Calculated properties

r2SCAN meta-GGA gives LaHfPt2Al (space group I-4m2) a DOS at E_F of 0.74 per eV per atom.
r2SCAN meta-GGA gives palladium tin antimonide (Pd4SnSb) (space group No. 12) a DOS at E_F of 0.43 per eV per atom.